Computed values

According to r2SCAN meta-GGA, B6Sc2Ti (P6/mmm, no. 191) has an average Sc Bader charge of 1.59 e, an average Ti Bader charge of 1.53 e and an average B Bader charge of -0.78 e.